Within r²SCAN+rVV10, Ag2MgSbSe4 (I-4, #82) is found to have a volume of the conventional unit cell of 442.6 Å³ and a number of atoms in the cell of 16.
MgHg2Zn4O7 (R3m, #160) was studied in MACE-MPA-0 (machine-learned potential), where its unit cell volume (hexagonal axes) equals 582.2 Å³ and its number of atoms in the cell equals 42.
Within PBE, CdHfBi2 (R-3m, #166) is found to have a unit cell volume (hexagonal axes) of 351.8 Å³ and a number of formula units Z of 3.
Within rigid-ion Morse (force field), LiNbO3-type ZnSnO3 (R3c) is found to have a unit-cell volume (hexagonal axes, Z = 6) of 330.9 Å³.
Within PBE, cadmium germanium phosphide chalcopyrite is found to have a unit cell volume of 369.6 Å³, a number of formula units Z of 4 and a volume per atom of 23.10 Å³.
Ga4N3As (P3m1, #156) was studied in PBE, where its unit cell volume equals 114.4 Å³ and its number of formula units Z equals 1.
LiAsO3 (lithium metaarsenate) (R3c, #161) was studied in r2SCAN, where its volume of the conventional unit cell (hexagonal axes, 30 atoms) equals 255.3 Å³.
Within r²SCAN+rVV10, Cs2TiI2Br4 (I4/mmm, #139) is found to have a volume of the unit cell of 651.8 Å³ and a number of formula units Z of 2.
Within r²SCAN+rVV10, PbCl2 (lead chloride) (Fm-3m, #225) is found to have a cell volume (12 atoms) of 337.2 Å³ and a volume per atom of 28.10 Å³.
Within PW91, YGaN2 (P4/mmm, #123) is found to have a cell volume V of 51.42 Å³ and a number of atoms in the cell of 4.
Within EAM (force field), CoNiAl4 (P4/mmm, #123) is found to have a unit cell volume (6 atoms) of 89.36 Å³ and a volume per atom of 14.89 Å³.
Within r2SCAN, CaScNi4 (F-43m, #216) is found to have a unit-cell volume (24 atoms) of 339.1 Å³ and a volume per atom of 14.13 Å³.
Within PET-MAD-S 1.6 (machine-learned potential), InGaZnO4 (IGZO) (R3m, #160) is found to have a unit cell volume (hexagonal axes, Z = 3) of 244.3 Å³ and a volume per atom of 11.63 Å³.
Within r2SCAN, KGa2(N3)N2 (Cmc21) is found to have a cell volume V of 1294 Å³ and a number of atoms in the cell of 96.
Within SOGGA, TaRh (Pmma, #51) is found to have a cell volume (12 atoms) of 183.4 Å³.
Within PBEsol, CoPd9Tl2As2 (Cmm2, #35) is found to have a conventional cell volume of 442.4 Å³ and a number of formula units Z of 2.
ZrSiC2 (P3m1) was studied in PBEsol, where its unit cell volume (Z = 4) equals 210.8 Å³ and its volume per atom equals 13.18 Å³.
SnSTe (P3m1, #156) was studied in vdW-DF-cx, where its unit cell volume (Z = 4) equals 315.3 Å³ and its volume per atom equals 26.27 Å³.
Within HSEsol, Mg4BeSe2Te3 (Imm2) is found to have a unit cell volume of 554.4 Å³ and a number of formula units Z of 2.
Within r2SCAN, Nb3Cu2Tl2 (P4/nmm, #129) is found to have a volume of the conventional unit cell of 270.2 Å³ and a number of formula units Z of 2.
Within HSE06, MgZnSi (P-62m) is found to have a conventional cell volume (9 atoms) of 152.5 Å³.
HfS (hafnium monosulfide) (P6_3/mmc, #194) was studied in PBEsol, where its cell volume (4 atoms) equals 65.92 Å³.
Within PBE, MgGeN2 (P3m1) is found to have a volume of the conventional unit cell (Z = 1) of 49.39 Å³.
Within r²SCAN+U, LiNiFeO3 (C2, #5) is found to have a conventional cell volume of 214.8 Å³ and a number of atoms in the cell of 24.